Simulation summary

compound	space group	case	functional	remark	result
Hg2Mo2O7	P-1	-	r²SCAN with independent particles and HSE06's gap	-	electronic contribution to the relative permittivity at the independent-particle level 4.88; Abbe number 15.7; polarization-dependent absorption edge shift 0.14 eV; α(589 nm) 0.00 per μm
Ga3AlSb4	P-43m	-	PBEsol	doubtful: the gap is so narrow that the bands may be inverted	effective mass of electrons 0.02 mₑ
cubic SrF2	Fm-3m	at 12 GPa	LDA	-	calculated minimum vertical band gap 7.625 eV
ordered Sc0.5Al0.5N	P-4m2	-	PBEsol on HSE06 bands+SOC	-	hole mobility at 300 K averaged over x, y and z 51.39 cm² V⁻¹ s⁻¹; hole drift mobility μ_p (⊥ c, T = 300 K) 29.59 cm² V⁻¹ s⁻¹; mobility of holes in the c direction at 300 K 94.99 cm² V⁻¹ s⁻¹
Ta2Si	P-3m1	-	PET-OMat-S (machine-learned potential)	-	cell volume per atom 17.8 Å3/atom
Mn5Ir3N	P4/mmm	-	r²SCAN	-	E_f -0.45 eV/atom
Ra2Fe2OS2F2	I4/mmm	-	r²SCAN	-	mass density 6.61 g cm⁻³; ΔE vs. competing phases 67 meV/atom; cohesive energy E_c 4.81 eV/atom
zinc-blende Sn0.5Ge0.5	-	-	GFN1-xTB (tight binding)	-	mixing energy relative to Ge and Sn in the Fd-3m structure -189.8 meV/atom
K2NbSbO6	Fm-3m	-	PBE	-	mass density 4.97 g cm⁻³; cohesive energy E_c 5.03 eV/atom
AsTeI	C2/m	-	r²SCAN	-	electronic dielectric constant 12.67
LuCoAl	P3m1	-	r²SCAN	-	mass density 8.64 g cm⁻³; cohesive energy E_c 4.57 eV/atom; N(E_F) 0.62 per eV per atom
Hg3ZrSe2Cl6	P2_1/c	-	HSE06+D3	-	magnetic moment 0.00 μ_B/atom